{"formula": "LaYO3", "sg": "C2/m", "xc": "r²SCAN", "unit cell volume (Z = 4) [Å³]": 301.5, "volume per atom [Å³]": 15.08}
{"formula": "orthorhombic GaB5As6", "sg": "Pmm2, #25", "xc": "r²SCAN", "unit cell volume [Å³]": 180.3, "number of formula units Z": 1}
{"formula": "orthorhombic Li2Lu3Ge3", "sg": "Cmcm, #63", "xc": "r²SCAN", "unit cell volume (32 atoms) [Å³]": 627.2}
{"formula": "monoclinic Hg2Zn2S3Se", "sg": "Pm, #6", "xc": "PBE+D3", "unit cell volume [Å³]": 187.3, "number of formula units Z": 1}
{"formula": "tetragonal CaZnGe2O6", "sg": "P4/mmm, #123", "xc": "GGA-PBE", "unit cell volume (Z = 1) [Å³]": 107.4}
{"formula": "tetragonal LiHfBiO", "sg": "P4/nmm, #129", "xc": "HSE", "unit cell volume [Å³]": 138.2, "number of formula units Z": 2}
{"formula": "tetragonal MnPbAl2", "sg": "I4/mmm, #139", "xc": "LDA", "unit cell volume [Å³]": 137.3, "number of atoms in the cell": 8}
{"formula": "hexagonal Mn4AuGaN2", "sg": "P-6m2, #187", "xc": "r²SCAN", "unit cell volume [Å³]": 101.3, "number of atoms in the cell": 8}
{"formula": "monoclinic ordered MnGe0.5Si0.5", "sg": "P21, #4", "xc": "r²SCAN", "unit cell volume (8 atoms) [Å³]": 101.0, "volume per atom [Å³]": 12.63}
{"formula": "triclinic PtRhSe2IF", "sg": "P-1, #2", "xc": "rev-vdW-DF2", "unit cell volume (12 atoms) [Å³]": 292.7, "volume per atom [Å³]": 24.39}
{"formula": "trigonal SnTi4C3Ge2", "sg": "P3m1, #156", "xc": "GGA-PBE", "unit cell volume [Å³]": 169.4, "number of atoms in the cell": 10}
{"formula": "rhombohedral Hf3ZnC2Bi", "sg": "R3m, #160", "xc": "r²SCAN", "unit cell volume (hexagonal axes, Z = 3) [Å³]": 359.5}
{"formula": "tetragonal AlNbO4", "sg": "I41md, #109", "xc": "r²SCAN", "unit cell volume [Å³]": 247.5, "number of formula units Z": 4}
{"formula": "rhombohedral Sn2CGe", "sg": "R3m, #160", "xc": "GGA-PBEsol", "unit cell volume (hexagonal axes, 24 atoms) [Å³]": 523.1}
{"formula": "tetragonal InIrS3", "sg": "I41/amd, #141", "xc": "GGA-PBEsol", "unit cell volume (80 atoms) [Å³]": 1654}
{"formula": "monoclinic InNbO4", "xc": "r2SCAN+rVV10", "unit cell volume (Z = 2) [Å³]": 143.9, "volume per atom [Å³]": 11.99}
{"formula": "trigonal Pb3SeTe2", "sg": "P-3m1, #164", "xc": "GGA-PBEsol", "unit cell volume [Å³]": 190.0, "number of formula units Z": 1}
{"formula": "monoclinic CaGeBr4", "sg": "C2/m, #12", "xc": "vdW-DF2", "unit cell volume (12 atoms) [Å³]": 404.6}
{"formula": "full-Heusler MnFe2Si", "xc": "vdW-DF-cx", "unit cell volume [Å³]": 169.7, "number of atoms in the cell": 16}
{"formula": "orthorhombic OsP4", "sg": "C2221, #20", "xc": "GGA-PBEsol", "unit cell volume (20 atoms) [Å³]": 308.2}
{"formula": "GaTa3O9", "sg": "Pmc21", "xc": "r²SCAN", "unit cell volume (Z = 2) [Å³]": 314.3}
{"formula": "tetragonal Cs2K2OI2", "sg": "I4/mmm, #139", "xc": "MS-B86bl", "unit cell volume (Z = 2) [Å³]": 637.4}
{"formula": "Mo2SeTe3", "sg": "C2/m", "xc": "vdW-DF-C09", "unit cell volume [Å³]": 578.8, "number of formula units Z": 4}
{"formula": "monoclinic RhI2Br", "sg": "C2/m, #12", "xc": "r2SCAN+rVV10", "unit cell volume [Å³]": 489.6, "number of formula units Z": 4}